Calculated properties

As4BeGeSiZn in I-4; DFT (r2SCAN); volume of the conventional unit cell (Z = 2): 330.7 Å³
ZrTaSi in I4/mmm; PET-OMAD-S (machine-learned potential); volume of the conventional unit cell (Z = 4): 213.2 Å³; volume per atom: 17.77 Å³
Y3RuRh in P21/c; DFT (r2SCAN); volume of the conventional unit cell: 463.6 Å³; number of formula units Z: 4; volume per atom: 23.18 Å³
BCl3F4Sn2 in P31m; rev-vdW-DF2; volume of the conventional unit cell: 191.4 Å³; number of atoms in the cell: 10